LaNiO6SrTa [Cm]
functional: a search for hops corrected in HSE06 (with a learned potential, which alone relaxed some or all structures)
remark: here with no correction for the supercell's size
O vacancy migration barrier along the lowest-energy path (HSE06): 0.78 eV